We ran r2SCAN+rVV10 on the 121Sb Mössbauer resonance in Bi2Sb2Te3 (space group R-3m) and found that its δ(Sb) relative to InSb is -6.00 mm/s and its electric field gradient asymmetry η at the antimony nucleus is 0.00.
We ran r2SCAN+rVV10 on the 121Sb Mössbauer resonance in MgSb2H4F16 (space group P-1) and found that its δ(Sb) relative to InSb is 10.00 mm/s, its signed quadrupole coupling constant (QCC) of Sb is 4.72 mm/s, its electric field gradient (EFG) Vzz at antimony nuclei is -10.8 ×10²¹ V/m² and its electric field gradient asymmetry η at the antimony nucleus is 0.59.
We ran r2SCAN+rVV10 on the 121Sb Mössbauer resonance in SnSbSe3 (space group R3m) and found that its δ(Sb) relative to InSb is -6.73 mm/s and its signed quadrupole coupling constant (QCC) of Sb is 0.15 mm/s.
We ran r2SCAN+rVV10 on the 121Sb Mössbauer resonance in K2CaPbSb2 (space group Ibam) and found that its δ(Sb) relative to InSb is 0.24 mm/s, its signed quadrupole coupling constant (QCC) of Sb is 8.05 mm/s, its electric field gradient (EFG) Vzz at antimony nuclei is 18.4 ×10²¹ V/m² and its electric field gradient asymmetry η at the antimony nucleus is 0.98.
We ran r2SCAN+rVV10 on the 121Sb Mössbauer resonance in Ca5Sb3Br (space group P6_3/mcm) and found that its δ(Sb) relative to InSb is 1.45 mm/s, its signed quadrupole coupling constant (QCC) of Sb is 3.87 mm/s, its electric field gradient (EFG) Vzz at antimony nuclei is -8.84 ×10²¹ V/m² and its electric field gradient asymmetry η at the antimony nucleus is 0.07.
We ran r²SCAN on the 121Sb Mössbauer resonance in Y5Ni2Sb (space group I4/mcm) and found that its δ(Sb) relative to InSb is 1.78 mm/s, its signed quadrupole coupling constant (QCC) of Sb is -0.37 mm/s, its electric field gradient (EFG) Vzz at antimony nuclei is 0.85 ×10²¹ V/m² and its electric field gradient asymmetry η at the antimony nucleus is 0.00.